Calculated properties

We ran r²SCAN+SOC on CaAu2In (Fm-3m) and found that its density of states within about 0.4 eV of the Fermi level is 0.352 states/eV per atom.
We ran DFT-r2SCAN on Au6CdAg (Cmmm) and found that its lowest optical phonon at the zone centre (negative if imaginary) is 51.30 cm⁻¹.